## Co4Pt5In (space group P4/mmm)
HSE06 hybrid DFT results
remark: doubtful: the cell isn't fully relaxed; another spin order may be lower
magnetic moment: 10.41 μB/formula unit

## MnCu₂Al Heusler alloy
OFR2 results
magnetic moment: 3.59 μB/formula unit

## MgTiO(PO₄)F (space group P2₁2₁2₁, No. 19)
DFT (PBEsol) results
magnetic moment: 0.00 μB/formula unit

## KMn₄As₃ (space group P4/mmm, No. 123)
r2SCAN meta-GGA results
magnetic moment: 0.00 μB/formula unit

## Cu₂AsO₄ (space group I4̄2m, No. 121)
r2SCAN meta-GGA results
magnetic moment: 1.00 μB/formula unit

## Rb₄CaBr₆ (space group R3̄c, No. 167)
r2SCAN meta-GGA results
magnetic moment: 0.00 μB/formula unit

## NpTa₂N₄ (space group Cmcm, No. 63)
r2SCAN meta-GGA results
magnetic moment: 0.00 μB/formula unit

## LaTiSbO₆ (space group C2, No. 5)
r2SCAN meta-GGA results
magnetic moment: 0.00 μB/formula unit